The yttrium-zirconium pair (Y$_{Hf}$–Zr$_{Hf}$) in polar orthorhombic hafnium(IV) oxide (Pca2$_1$, #29) was studied in PBE0 (remark: the host may rearrange around Y_Hf(+1)), where its binding energy of the complex (isolated defects minus complex) for Y$_{Hf}^{+}$ + Zr$_{Hf}^{0}$ -> (Y$_{Hf}$–Zr$_{Hf}$)$^{+}$ equals 0.02 eV.
AlGaZnSe$_4$ (I-4, #82) was studied in r²SCAN with spin–orbit coupling, where its split-off energy Δ$_{so}$ equals 0.37 eV, its valence-band spin splitting equals 0.00 meV, its valence-band spin-splitting constant equals 0.13 eV Å and its conduction-band spin splitting equals 0.00 meV.